Computed values

formula & symmetry & case & functional & remark & result & measured \\
\hline
lanthanum gallium bismuth nitride (La$_7$GaBi$_2$N$_2$) & I4/mmm & (001) slab, La termination above Bi & r2SCAN+rVV10 & - & outer atoms move out from slab middle (La) -0.09 Å & - \\
garnet-type In$_2$Ca$_3$Si$_3$O$_{12}$ & - & - & r2SCAN shifted to the HSE06 gap & - & refractive index at long wavelengths 1.75; electronic permittivity 3.07; refractive index at 589 nm 1.77; Abbe number 61; onset of direct absorption at 1 per μm 6.34 eV; calculated onset above band gap 0.68 eV & refractive index = 1.775 (at 589 nm) \\
C$_{10}$H$_{16}$BrCuN$_4$Se$_2$ & C2/c & - & HSE06 & - & calculated least direct gap 4.21 eV; calculated band gap with spin-orbit coupling 4.19 eV & - \\
PtAu2F8 & P21/c & - & r²SCAN & - & calculated least direct gap 1.10 eV; calculated band gap with spin-orbit coupling 0.60 eV & - \\
Pd$_2$Au$_3$Ga$_2$ intermetallic & C2/m & - & r²SCAN & - & formation energy -0.29 eV/atom & - \\
Hf$_6$C$_5$O & C2/m & - & r²SCAN & - & formation energy -1.42 eV/atom & - \\
lanthanum rhodium palladium boride (La$_2$Rh$_2$Pd$_4$B) & P4/mmm & platinum incorporated on the palladium sublattice (13-fold site), 1 of 16 replaced & PBEsol & doubtful & density of states within about 0.4 eV of the Fermi level 0.229 states/eV per atom & - \\
HfSiO4 & I41/amd & Al on Si's site & HSE06 & shallow levels aren't counted & highest stable charge 1 e; lowest stable charge -1 e & - \\
cesium lithium gallium selenide (Cs$_2$Li$_3$GaSe$_4$) & Ibam & - & r2SCAN+rVV10 shifted to the HSE06 gap & - & onset of direct absorption at 1 per μm 3.77 eV; calculated onset above band gap 0.06 eV; onset of direct absorption at 10 per μm 4.03 eV; direct absorption at 589 nm 0.00 per μm; efficiency of an ideal solar cell 0.5 μm thick by direct absorption 0.3 % & - \\
ZrCoSn & F-43m & - & HSE06 & - & calculated band gap 0.00 eV & - \\
KZC(110) surface & Pna2$_1$ & 2 Cl termination above K, from the bulk band edges & r2SCAN+rVV10 & - & surface electron affinity 1.58 eV & - \\
Y$_4$RhAu$_3$ intermetallic & P4/mmm & - & r²SCAN & - & interband ε2 (3 eV) 7.6; interband ε2 (5 eV) 8.0 & - \\
LaAgSi & P63mc & - & r²SCAN & - & states at the Fermi level 0.15 per eV per atom & - \\
Pm-3m Cu3Au(110) on Pm-3m LaSn3(110) & - & - & r2SCAN+rVV10 & - & work of separation 2.22 J/m²; shortest distance across 2.52 Å; contact potential 0.336 eV & - \\
holmium iron antimonide (Ho$_6$FeSb$_2$) & P$\bar{6}$2m & - & r2SCAN+rVV10 & - & density 9.10 g/cm³ & density = 9.019 g/cm³ (Fe2P type, X-ray density, powder XRD Rietveld) \\
ordered ZnS$_{0.25}$Te$_{0.75}$ & R3m & - & PBEsol & - & elastic constant C33 102.2 GPa; elastic constant C44 21.66 GPa; Poisson's ratio (Hill average) 0.301; longitudinal speed of sound in a polycrystal 4.005 km/s; transverse speed of sound in a polycrystal 2.136 km/s; elastic Debye temperature 240.8 K & - \\
CaGd2O4 & Fd-3m & - & r²SCAN & - & largest spin moment within a sphere 6.86 μB; mean spin splitting in the top 1 eV of filled states 0.042 eV; mean spin splitting in the bottom 1 eV of empty states 0.024 eV; best other order less best altermagnet 0.0 meV per magnetic atom & - \\
TaZnO$_3$F & P$\bar{1}$ & fluorine antisite on the oxygen site, atomic position 2i: 0.21, 0.38, 0.9 & DD-RSH-CAM & further charges may be stable & transition level above valence band (+1/0) 6.29 eV; transition level below conduction band (+1/0) 1.63 eV; transition level above valence band (0/-1) 6.56 eV; transition level below conduction band (0/-1) 1.36 eV & - \\
silver chromium sulfide (Ag$_3$CrS$_4$) & I$\bar{4}$2m & - & r²SCAN & - & calculated whole band gap of the insulating spin 1.26 eV & - \\
ordered Rb$_{0.5}$K$_{0.5}$HgAs & P$\bar{3}$m1 & - & r2SCAN+rVV10 & - & electrons per atom (filled shells, Rb 4p) 6.0; band centre from the Fermi level (filled shells, Rb 4p) -11.95 eV; electrons per atom (filled shells, K 3p) 6.0; band centre from the Fermi level (filled shells, K 3p) -14.58 eV; electrons per atom (filled shells, Hg 5d) 9.9; band centre from the Fermi level (filled shells, Hg 5d) -7.55 eV & - \\
Zr$_3$GeO$_8$ & I$\bar{4}$2m & - & GW (G0W0 from r2SCAN) & - & calculated least direct gap 6.36 eV; quasiparticle weight at valence top 0.77; quasiparticle weight at conduction bottom 0.81; calculated band gap with spin-orbit coupling 6.15 eV; calculated least direct gap with spin-orbit coupling 6.34 eV & - \\
TiAl(001)/Lu$_2$O$_3$(100) interface & - & - & r2SCAN+rVV10 with HSE06 band edges & this method failed a lab check: a barrier's change between two metals on one substrate & electron barrier 2.15 eV; hole barrier 3.56 eV & - \\
lanthanum copper zinc germanide (La$_2$Cu$_4$ZnGe$_3$) & P$\bar{4}$m2 & - & r²SCAN & - & mean Bader basin volume (La) 21.4 Å³; mean Bader basin volume (Cu) 15.2 Å³; mean Bader basin volume (Zn) 15.8 Å³; mean Bader basin volume (Ge) 20.1 Å³ & - \\
zirconium sulfide (Zr$_2$S) & P$\bar{3}$m1 & - & r²SCAN & metallic, and in good metals electrons carry most of the heat & electronic thermal conductivity by Wiedemann Franz at 300 K 24 W/(m K); bulk over shear modulus 2.39; longitudinal sound speed 5.82 km/s; transverse sound speed 3.02 km/s; mean sound speed 3.38 km/s; Debye temperature 368 K; minimum lattice thermal conductivity 0.89 W/(m K) & - \\
SnSb$_4$Se$_7$(10$\bar{1}$0) surface & P$\bar{3}$m1 & - & r2SCAN+rVV10 & perhaps lowered by a distortion & surface energy 0.28 J/m2 & - \\
Zr$_3$Pt$_2$ intermetallic & P4/mbm & - & r²SCAN & - & states at the Fermi level per eV per atom of its element (Zr 4d) 1.16; states at the Fermi level per eV per atom of its element (Pt 5d) 0.23 & - \\
MgRh$_4$Zn$_2$In intermetallic & P4/mmm & - & r²SCAN & - & field gradient Vzz (Mg) 0.10 ×10²¹ V/m²; field gradient's asymmetry (Mg) 0.00; quadrupole coupling size (Mg) 0.470 MHz; highest NQR line (Mg) 0.141 MHz; field gradient Vzz (In) 0.41 ×10²¹ V/m²; field gradient's asymmetry (In) 0.00 & - \\
VRh3In2 & P4/mmm & - & r²SCAN & - & energy above hull 35 meV/atom; cohesive energy 4.76 eV/atom; density 10.48 g/cm³ & - \\
Mg2ZnTeO6 & R3 & - & r²SCAN & - & electrons per atom (filled shells, O 2p) 5.2; band centre from the valence band top (filled shells, O 2p) -2.25 eV & - \\
NiNb3S6 & P6322 & neutral Ni vacancy, Ni-rich & r²SCAN & - & formation energy 0.96 eV & - \\
thallium mercury vanadium oxide (TlHgVO$_5$) & C2/c & - & r²SCAN & - & energy above hull 37 meV/atom; cohesive energy 4.10 eV/atom; density 7.52 g/cm³; formation energy with spin-orbit coupling -1.402 eV/atom & - \\
CaSi$_2$/H-terminated diamond(110) Schottky junction & - & - & r2SCAN with HSE06 band edges & this method failed its lab check & electron barrier 4.32 eV; hole barrier 0.98 eV & - \\